First-principles data

molybdenum monocarbide [I4<sub>1</sub>md]
functional: DFT-LDA
unit cell volume: 80.08 Å³
number of formula units Z: 4

hafnium tantalum carbide (Hf<sub>2</sub>Ta<sub>3</sub>C<sub>5</sub>) [Immm]
functional: DFT (PBEsol)
volume of the conventional unit cell: 228.0 Å³
number of atoms in the cell: 20
volume per atom: 11.40 Å³

BeSnSb2 [I-42d]
functional: HSE06+D3
unit cell volume (16 atoms): 424.2 Å³
volume per atom: 26.51 Å³

lithium trihydrogen selenite [Pc]
functional: optB88-vdW
volume of the unit cell (24 atoms): 259.7 Å³

ordered Mg<sub>0.5</sub>Hg<sub>0.5</sub>O [P3m1]
functional: DFT-LDA
volume of the conventional unit cell (4 atoms): 55.56 Å³
volume per atom: 13.89 Å³

Ag<sub>2</sub>KSbCl<sub>6</sub> [R3]
functional: WC
volume of the unit cell (hexagonal axes, 30 atoms): 878.0 Å³

Sc-Ru-Zn compound ScRuZn<sub>2</sub> [Fm-3m]
functional: DFT (PBE)
cell volume: 248.4 Å³
number of formula units Z: 4

CaFe3Ti4O12 [Im-3]
functional: r2SCAN+U
conventional cell volume (40 atoms): 418.4 Å³

CuMn2O5 [C2/c]
functional: r2SCAN+U
unit cell volume: 312.6 Å³
number of atoms in the cell: 32

erbium manganese phosphide (Er<sub>2</sub>Mn<sub>7</sub>P<sub>4</sub>) [Pmn2<sub>1</sub>]
functional: DFT (PBE)
unit-cell volume (Z = 2): 358.8 Å³

In<sub>2</sub>PSb [C2/m]
functional: DFT-LDA
cell volume V: 187.0 Å³
number of formula units Z: 2
volume per atom: 23.38 Å³

lanthanum silver arsenide (LaAgAs<sub>2</sub>) [Imm2]
functional: r2SCAN+rVV10
volume of the conventional unit cell: 360.2 Å³
number of atoms in the cell: 16
volume per atom: 22.51 Å³

Ca-Pd-Ag compound CaPdAg<sub>4</sub> [F-43m]
functional: SCAN+rVV10
volume of the conventional unit cell (Z = 4): 449.3 Å³

half-Heusler LuNiSb [F-43m]
functional: DFT (PBEsol)
volume of the unit cell: 236.5 Å³
number of formula units Z: 4

TaSi3Ge4 [Pm]
functional: HSE06 hybrid DFT
volume of the unit cell: 181.6 Å³
number of atoms in the cell: 8

OsLaSiH<sub>2</sub> [P6<sub>3</sub>/mmc]
functional: DFT (PBEsol)
volume of the conventional unit cell: 134.3 Å³
number of formula units Z: 2

Ti3SiO8 [Cmmm]
functional: SevenNet-l3i5+D3(BJ) (machine-learned potential)
conventional cell volume: 235.6 Å³
number of formula units Z: 2
volume per atom: 9.818 Å³

Ba-Mg-Cu-Sn compound BaMg<sub>2</sub>Cu<sub>2</sub>Sn<sub>2</sub> [R-3m]
functional: r2SCAN meta-GGA
volume of the unit cell (hexagonal axes, 21 atoms): 504.6 Å³

Mn-Co-Al compound Mn<sub>7</sub>Co<sub>6</sub>Al<sub>7</sub> [P4/mmm]
functional: r2SCAN meta-GGA
conventional cell volume: 246.8 Å³
number of formula units Z: 1

tricopper phosphide [I-4]
functional: r2SCAN+rVV10
volume of the unit cell: 394.2 Å³
number of atoms in the cell: 32

Sb<sub>4</sub>Se<sub>3</sub>Te<sub>3</sub> [Cm]
functional: rev-vdW-DF2
volume of the unit cell: 599.1 Å³
number of formula units Z: 2

ordered CsMgP<sub>0.5</sub>Sb<sub>0.5</sub> [P4mm]
functional: PET-MAD-S 1.6 (machine-learned potential)
volume of the unit cell (6 atoms): 194.2 Å³
volume per atom: 32.37 Å³

In<sub>6</sub>Se<sub>3</sub>S<sub>2</sub> [R-3m]
functional: r2SCAN+rVV10
unit cell volume (hexagonal axes): 829.6 Å³
number of formula units Z: 3
volume per atom: 25.14 Å³

ordered Zr<sub>0.75</sub>Ti<sub>0.25</sub>S<sub>2</sub> [R-3m]
functional: r2SCAN+rVV10
conventional cell volume (hexagonal axes, 36 atoms): 812.3 Å³
volume per atom: 22.56 Å³